First-principles data

| formula | space group | functional | remark | highest phonon wavenumber at q = 0 (without LO–TO splitting) [cm⁻¹] |
|---|---|---|---|---|
| rock-salt HfC | - | DFT-PBEsol | without LO-TO splitting | 450 |
| hexagonal YSi<sub>2</sub> | - | PET-OMAD-S (machine-learned potential) | without LO-TO splitting | 421 |
| AlBN2 | P-4m2 | DFT-PBEsol | without LO-TO splitting | 939 |
| B<sub>2</sub>SO<sub>6</sub> | No. 122 | DFT-r2SCAN | without LO-TO splitting | 1278 |